Calculated properties

| crystal | space group | theory | result |
|---|---|---|---|
| AgPdO₂ | Pmmm, No. 47 | WC | volume of the conventional unit cell (Z = 1) 54.10 Å³ |
| TiHf₂NbO₈ | Cm, No. 8 | SevenNet-l3i5 (machine-learned potential) | unit cell volume (24 atoms) 323.6 Å³ |
| Ni(NH3)2I2 | Imm2 | r2SCAN+rVV10 | conventional cell volume 295.2 Å³; number of formula units Z 2 |
| LiAlSi₂O₆ | Ibam, No. 72 | DFT (r2SCAN) | unit-cell volume 508.8 Å³; number of atoms in the cell 40 |
| Ti₃Co₂Al₃ | P6̄2m, No. 189 | DFT (r2SCAN) | cell volume 115.8 Å³; number of formula units Z 1 |
| CuSe | P4/nmm, No. 129 | PBE+D3(BJ) | conventional cell volume (Z = 2) 71.62 Å³ |
| BaSn2 | P63/mmc | HSEsol+SOC | unit cell volume (Z = 2) 207.3 Å³ |
| TlSbP₂S₆ | P2₁, No. 4 | r2SCAN+rVV10 | volume of the conventional unit cell (Z = 2) 484.8 Å³ |
| Mg₂SiO₄ | P3̄m1, No. 164 | MACE-MPA-0 (machine-learned potential) | volume of the unit cell 151.5 Å³; number of formula units Z 2; volume per atom 10.82 Å³ |
| wurtzite InP | P63mc | DFT (PBEsol) | volume of the unit cell 101.5 Å³; number of atoms in the cell 4 |
| Mn₂Fe | C2/c, No. 15 | DFT (r2SCAN) | unit-cell volume 122.5 Å³; number of atoms in the cell 12 |
| CsHgGaF₆ | P312, No. 149 | DFT (PBEsol) | conventional cell volume 177.0 Å³; number of formula units Z 1; volume per atom 19.67 Å³ |